Formula	Symmetry	Theory	Result
MnPd3Pt2	Cmmm	DFT-r2SCAN	shear modulus 68.2 GPa; elastic modulus (E) 183 GPa; Poisson coefficient 0.34; mass per unit volume 14.2 g/cm^3; bulk modulus of elasticity 196 GPa; universal anisotropy 0.92
cubic NiFeTi4	F-43m, cubic	DFT-r2SCAN	shear modulus 60 GPa; elastic modulus (E) 156 GPa
orthorhombic MgBa4Si2N6	Fddd, orthorhombic	DFT-r2SCAN	shear modulus 31.2 GPa; elastic modulus (E) 83.0 GPa; Poisson coefficient 0.33; mass per unit volume 5.18 g/cm^3; bulk modulus of elasticity 79.7 GPa; universal anisotropy 2.1
Fe7(PO4)6	P-1	r²SCAN+U	shear modulus 57.1 GPa; elastic modulus (E) 148 GPa; Poisson coefficient 0.29; mass per unit volume 3.84 g/cm^3; bulk modulus of elasticity 116 GPa; universal anisotropy 0.27